DFT results

crystal & space group & functional & refractive index (589 nm, 3° from c) & n_b(589 nm) & 589 nm index of refraction with vibration direction approximately normal to (100) \\
\hline
CrFeCsCl6 & C2, No. 5 & r²SCAN+U+rVV10 shifted to the HSE06 gap & 1.79 & 1.82 & 1.83 \\